{"formula": "BaCaCu2", "sg": "Amm2", "xc": "r2SCAN meta-GGA", "Ba 5d partial density of states at the Fermi level per eV per Ba atom": 1.05, "Ca 3d partial density of states at the Fermi level per eV per Ca atom": 0.42, "Cu 3d partial density of states at the Fermi level per eV per Cu atom": 0.062}
{"formula": "Yb4Ni2C5 (ytterbium nickel carbide)", "sg": "Pmm2", "xc": "r2SCAN meta-GGA", "Yb 5d partial density of states at the Fermi level per eV per Yb atom": 0.22, "Yb 4f partial density of states at the Fermi level per eV per Yb atom": 3.66, "Ni 3d partial density of states at the Fermi level per eV per Ni atom": 0.26, "C 2p partial density of states at the Fermi level per eV per C atom": 0.20}
{"formula": "Y-Zn-Ga compound Y3Zn3Ga2", "sg": "Cmcm", "xc": "r2SCAN meta-GGA", "Y 4d partial density of states at the Fermi level per eV per Y atom": 0.73, "Zn 3d partial density of states at the Fermi level per eV per Zn atom": 0.013, "Ga 4s partial density of states at the Fermi level per eV per Ga atom": 0.015, "Ga 4p partial density of states at the Fermi level per eV per Ga atom": 0.27}
{"formula": "CaLaGe (calcium lanthanum germanide)", "sg": "P-62m", "xc": "r2SCAN meta-GGA", "Ca 3d partial density of states at the Fermi level per eV per Ca atom": 0.14, "La 5d partial density of states at the Fermi level per eV per La atom": 0.30, "La 4f partial density of states at the Fermi level per eV per La atom": 0.031, "Ge 4s partial density of states at the Fermi level per eV per Ge atom": 0.006, "Ge 4p partial density of states at the Fermi level per eV per Ge atom": 0.11}